Computed values

We ran r2SCAN on U2Se4S (P42/nmc) and found that its cell volume is 319.5 Å³, its number of formula units Z is 2 and its volume per atom is 22.82 Å³.

We ran PBE on SnPbSi2Ge4 (Cm) and found that its unit cell volume is 420.7 Å³ and its number of atoms in the cell is 16.

When Sr2MgZnBi4 (I-4m2) is calculated with r2SCAN+rVV10, the cell volume is 485.4 Å³, the number of formula units Z is 2 and the volume per atom is 30.34 Å³.

We ran BLYP on cesium samarium cadmium selenide (CsSmCdSe3) (Cmcm) and found that its conventional cell volume (Z = 4) is 874.6 Å³.

When KMg6AlGe3O13(OH)F (P1) is calculated with r2SCAN, the cell volume is 319.4 Å³ and the number of atoms in the cell is 27.

We ran r2SCAN+rVV10 on CuAu-I GaAlAs2 and found that its unit-cell volume is 90.48 Å³ and its number of formula units Z is 1.

When tantalum niobium nickel silicide (TaNbNi2Si2) (Pmn21) is calculated with WC, the unit cell volume is 159.0 Å³, the number of formula units Z is 2 and the volume per atom is 13.25 Å³.

We ran r2SCAN on Mg4Zn3Ga intermetallic (R-3m) and found that its unit-cell volume (hexagonal axes) is 424.3 Å³, its number of formula units Z is 3 and its volume per atom is 17.68 Å³.

We ran LDA on Ga5Al3N3As5 (P3m1) and found that its unit-cell volume (16 atoms) is 281.1 Å³.

We ran r2SCAN on molybdenum osmium boride (MoOsB4) (P-6m2) and found that its unit cell volume is 55.26 Å³ and its number of formula units Z is 1.

When Rb2ZnI4 (P21/m) is calculated with r2SCAN+rVV10, the unit cell volume (Z = 2) is 590.1 Å³.

We ran SCAN on alpha-ZrSi (Pnma) and found that its unit cell volume is 141.2 Å³ and its number of formula units Z is 4.